{"compound": "Fe4IrAl5", "space_group": "Pmmm", "method": "r²SCAN", "elastic constant C11 [GPa]": 255, "elastic constant C12 [GPa]": 121, "elastic constant C13 [GPa]": 81.0, "elastic constant C22 [GPa]": 150, "elastic constant C23 [GPa]": 120, "elastic constant C33 [GPa]": 340}
{"compound": "TiNbB2", "space_group": "Amm2", "method": "r²SCAN", "elastic constant C44 [GPa]": 202, "elastic constant C55 [GPa]": 197, "elastic constant C66 [GPa]": 250}
{"compound": "Y2CoNiZn", "space_group": "Imm2", "method": "r²SCAN", "elastic constant C11 [GPa]": 130, "elastic constant C12 [GPa]": 62.9, "elastic constant C13 [GPa]": 70.6, "elastic constant C22 [GPa]": 140, "elastic constant C23 [GPa]": 61.4, "elastic constant C33 [GPa]": 129}
{"compound": "BaAgGa2Si", "space_group": "Imm2", "method": "r²SCAN", "elastic constant C11 [GPa]": 96.0, "elastic constant C12 [GPa]": 39.6, "elastic constant C13 [GPa]": 50.2, "elastic constant C22 [GPa]": 94.2, "elastic constant C23 [GPa]": 37.0, "elastic constant C33 [GPa]": 102}
{"compound": "SrCuF4", "space_group": "I4_1/a", "method": "r²SCAN", "elastic constant C16 [GPa]": 13.8}
{"compound": "Mg8Au6Al", "space_group": "R-3", "method": "r²SCAN", "elastic constant C15 [GPa]": 4.2}
{"compound": "2H-NbS2", "space_group": "P6_3/mmc", "method": "r²SCAN+rVV10", "remark": "elastically unstable", "elastic constant C11 [GPa]": 145, "elastic constant C12 [GPa]": 35.6, "elastic constant C13 [GPa]": 6.5, "elastic constant C33 [GPa]": 40.9, "elastic constant C44 [GPa]": -7.3}
{"compound": "Ba2(C2HO4)2(C2O4)·2H2O", "space_group": "P21/c", "method": "r²SCAN+rVV10", "elastic constant C11 [GPa]": 69.2, "elastic constant C12 [GPa]": 20.7, "elastic constant C13 [GPa]": 14.5, "elastic constant C22 [GPa]": 64.6, "elastic constant C23 [GPa]": 22.9, "elastic constant C33 [GPa]": 47.5}
{"compound": "Zr3Rh", "space_group": "Cmcm", "method": "r²SCAN", "elastic constant C44 [GPa]": 35.4, "elastic constant C55 [GPa]": 49.8, "elastic constant C66 [GPa]": 36.7}
{"compound": "Sr4RhAg2", "space_group": "C2/m", "method": "r²SCAN", "elastic constant C11 [GPa]": 44.4, "elastic constant C12 [GPa]": 25.3, "elastic constant C13 [GPa]": 16.0, "elastic constant C22 [GPa]": 46.5, "elastic constant C23 [GPa]": 22.4, "elastic constant C33 [GPa]": 32.4}
{"compound": "Sr2PdZn7", "space_group": "P-4m2", "method": "r²SCAN", "elastic constant C11 [GPa]": 90.0, "elastic constant C12 [GPa]": 31.6, "elastic constant C13 [GPa]": 54.6, "elastic constant C33 [GPa]": 77.9, "elastic constant C44 [GPa]": 20.9, "elastic constant C66 [GPa]": 16.5}
{"compound": "VAsP", "space_group": "C2/m", "method": "r²SCAN", "elastic constant C44 [GPa]": 143, "elastic constant C55 [GPa]": 119, "elastic constant C66 [GPa]": 117, "elastic constant C15 [GPa]": 2.3, "elastic constant C25 [GPa]": 26.9, "elastic constant C35 [GPa]": -20.2}
{"compound": "Ba2Pt3RhO12", "space_group": "R-3m", "method": "r²SCAN", "elastic constant C11 [GPa]": 206, "elastic constant C12 [GPa]": 91.0, "elastic constant C13 [GPa]": 90.9, "elastic constant C33 [GPa]": 220, "elastic constant C44 [GPa]": 60.0, "elastic constant C14 [GPa]": -6.2}
{"compound": "Pd5AgAs", "space_group": "P4/mmm", "method": "r²SCAN", "elastic constant C11 [GPa]": 198, "elastic constant C12 [GPa]": 137, "elastic constant C13 [GPa]": 125, "elastic constant C33 [GPa]": 205, "elastic constant C44 [GPa]": 53.1, "elastic constant C66 [GPa]": 64.0}
{"compound": "WMoTe2Se2", "space_group": "P3m1", "method": "r²SCAN+rVV10", "elastic constant C11 [GPa]": 164, "elastic constant C12 [GPa]": 35.2, "elastic constant C13 [GPa]": 11.4, "elastic constant C33 [GPa]": 47.1, "elastic constant C44 [GPa]": 17.1, "elastic constant C14 [GPa]": 0.0}
{"compound": "BiGaRh2S6", "space_group": "P2_1/m", "method": "r²SCAN", "elastic constant C44 [GPa]": 39.3, "elastic constant C55 [GPa]": 18.6, "elastic constant C66 [GPa]": 35.7, "elastic constant C15 [GPa]": -0.7, "elastic constant C25 [GPa]": -3.9, "elastic constant C35 [GPa]": -11.3}
{"compound": "C6H13Cl2NO", "space_group": "P-1", "method": "r²SCAN+rVV10", "elastic constant C45 [GPa]": -0.5, "elastic constant C46 [GPa]": -1.3, "elastic constant C56 [GPa]": 0.4}
{"compound": "BaRu2Ge2", "space_group": "Fddd", "method": "r²SCAN", "elastic constant C11 [GPa]": 110, "elastic constant C12 [GPa]": 70.8, "elastic constant C13 [GPa]": 97.9, "elastic constant C22 [GPa]": 186, "elastic constant C23 [GPa]": 81.0, "elastic constant C33 [GPa]": 174}
{"compound": "HfTiNi4Al2", "space_group": "P-6m2", "method": "r²SCAN", "elastic constant C11 [GPa]": 289, "elastic constant C12 [GPa]": 116, "elastic constant C13 [GPa]": 110, "elastic constant C33 [GPa]": 279, "elastic constant C44 [GPa]": 52.2}
{"compound": "YPtZn", "space_group": "Pnma", "method": "r²SCAN", "elastic constant C44 [GPa]": 57.6, "elastic constant C55 [GPa]": 25.1, "elastic constant C66 [GPa]": 32.0}
{"compound": "Y2AgAl8", "space_group": "P4/mmm", "method": "r²SCAN", "elastic constant C11 [GPa]": 164, "elastic constant C12 [GPa]": 13.5, "elastic constant C13 [GPa]": 54.5, "elastic constant C33 [GPa]": 147, "elastic constant C44 [GPa]": 49.7, "elastic constant C66 [GPa]": 50.3}
{"compound": "NiFe2Se4", "space_group": "C2/m", "method": "r²SCAN", "elastic constant C44 [GPa]": 30.4, "elastic constant C55 [GPa]": 25.6, "elastic constant C66 [GPa]": 28.8, "elastic constant C15 [GPa]": 10.1, "elastic constant C25 [GPa]": 1.7, "elastic constant C35 [GPa]": 7.3}
{"compound": "Ca3CoN3", "space_group": "Cmcm", "method": "r²SCAN", "elastic constant C11 [GPa]": 175, "elastic constant C12 [GPa]": 48.7, "elastic constant C13 [GPa]": 52.6, "elastic constant C22 [GPa]": 175, "elastic constant C23 [GPa]": 40.7, "elastic constant C33 [GPa]": 202}
{"compound": "Ta3V2B6", "space_group": "Cmmm", "method": "r²SCAN", "elastic constant C44 [GPa]": 240, "elastic constant C55 [GPa]": 278, "elastic constant C66 [GPa]": 221}